Calculated properties

Within LAK, Ge2 Rh2 Sr1 (space group I4/mmm) is found to have a cell volume per atom of 19.9 Å³/atom.

Al1 F2 O6 V3 (space group Pmm2) was studied in DFT-HSE06, where its cell volume per atom equals 10.2 Å³/atom.

Br2 Cl4 Np1 Tl2 (space group C2/m) was studied in r²SCAN+rVV10, where its cell volume per atom equals 30.8 Å³/atom.

SiAs2O7 (space group P63/m) was studied in DFT-HSE06, where its cell volume per atom equals 13.0 Å³/atom.